First-principles data

| Compound | Symmetry | Theory | Unit-cell volume [Å³] | Number of formula units Z |
|---|---|---|---|---|
| orthorhombic strontium pyroniobate | Imma | r2SCAN | 607.2 | 4 |